DD-r2SCANH with spin-orbit coupling run on InGaTe2 (Cm) finished: calculated band-gap energy = 1.34 eV